DFT results

Task: estimate the r²SCAN + SOC result for AcPdTaO$_6$ (space group P-31c).
Answer: SOC-induced valence-band spin splitting 0.00 meV, valence-band spin-splitting strength α$_v$ 0.00 eV Å, conduction-electron spin splitting 0.00 meV and coefficient α of the linear-in-k spin splitting in the conduction band 0.00 eV Å

Q: What does r²SCAN + SOC give for Cs$_2$(NH$_3$)H$_2$ (space group Cm)?
A: The SOC-induced valence-band spin splitting is 0.00 meV, the valence-band spin-splitting strength α$_v$ is 0.05 eV Å and the conduction-electron spin splitting is 11 meV.

Q: What does r²SCAN + SOC give for C15H12ClN3O5 (space group P21)?
A: The SOC-induced valence-band spin splitting is 0.00 meV and the conduction-electron spin splitting is 0.00 meV.

Q: What does r²SCAN + SOC give for SrCeMoN$_4$ (space group P2$_1$/m)?
A: The SOC-induced valence-band spin splitting is 0.00 meV, the valence-band spin-splitting strength α$_v$ is 0.00 eV Å, the conduction-electron spin splitting is 0.00 meV and the coefficient α of the linear-in-k spin splitting in the conduction band is 0.00 eV Å.

Task: estimate the r²SCAN + SOC result for Rb$_2$GeO$_2$S (space group P-1).
Answer: SOC-induced valence-band spin splitting 0.00 meV, valence-band spin-splitting strength α$_v$ 0.00 eV Å, conduction-electron spin splitting 0.00 meV and coefficient α of the linear-in-k spin splitting in the conduction band 0.00 eV Å

Q: What does r²SCAN + SOC give for OsBeSi (space group I4mm)?
A: The SOC-induced valence-band spin splitting is 77 meV and the conduction-electron spin splitting is 51 meV.

Q: What does r²SCAN + SOC give for CsGaSb2 (space group C2/c, #15)?
A: The SOC-induced valence-band spin splitting is 0.00 meV, the valence-band spin-splitting strength α$_v$ is 0.00 eV Å, the conduction-electron spin splitting is 0.00 meV and the coefficient α of the linear-in-k spin splitting in the conduction band is 0.00 eV Å.

Task: estimate the r²SCAN + SOC result for InPS$_4$ (space group I-4).
Answer: SOC-induced valence-band spin splitting 0.00 meV and conduction-electron spin splitting 0.00 meV

Task: estimate the r²SCAN + SOC result for MoSeS (space group P-6m2).
Answer: SOC-induced valence-band spin splitting 0.00 meV and conduction-electron spin splitting 3 meV

Task: estimate the r²SCAN + SOC result for C$_{30}$H$_{12}$F$_6$N$_2$O$_2$S$_4$ (space group P-1).
Answer: SOC-induced valence-band spin splitting 0.00 meV, valence-band spin-splitting strength α$_v$ 0.00 eV Å, conduction-electron spin splitting 0.00 meV and coefficient α of the linear-in-k spin splitting in the conduction band 0.00 eV Å

Q: What does r²SCAN + SOC give for Ra$_2$SbCl (space group R-3m)?
A: The SOC-induced valence-band spin splitting is 0.00 meV, the valence-band spin-splitting strength α$_v$ is 0.00 eV Å, the conduction-electron spin splitting is 0.00 meV and the coefficient α of the linear-in-k spin splitting in the conduction band is 0.00 eV Å.

Task: estimate the r²SCAN + SOC result for C$_{12}$H$_{11}$ClN$_4$O$_2$Pd (space group C2/m).
Answer: SOC-induced valence-band spin splitting 0.00 meV, valence-band spin-splitting strength α$_v$ 0.00 eV Å, conduction-electron spin splitting 0.00 meV and coefficient α of the linear-in-k spin splitting in the conduction band 0.00 eV Å

Q: What does r²SCAN + SOC give for TlHgO (space group C2/m)?
A: The SOC-induced valence-band spin splitting is 0.00 meV, the valence-band spin-splitting strength α$_v$ is 0.00 eV Å, the conduction-electron spin splitting is 0.00 meV and the coefficient α of the linear-in-k spin splitting in the conduction band is 0.00 eV Å.

Task: estimate the r²SCAN + SOC result for La$_2$P$_4$O$_{13}$ (space group C222$_1$).
Answer: SOC-induced valence-band spin splitting 0.00 meV and conduction-electron spin splitting 0.00 meV

Task: estimate the r²SCAN + SOC result for MgSO4 (space group I41/amd).
Answer: SOC-induced valence-band spin splitting 0.00 meV, valence-band spin-splitting strength α$_v$ 0.00 eV Å, conduction-electron spin splitting 0.00 meV and coefficient α of the linear-in-k spin splitting in the conduction band 0.00 eV Å

Q: What does r²SCAN + SOC give for C$_4$H$_9$B$_5$La$_2$O$_{15}$ (space group Cc)?
A: The SOC-induced valence-band spin splitting is 5 meV and the conduction-electron spin splitting is 9 meV.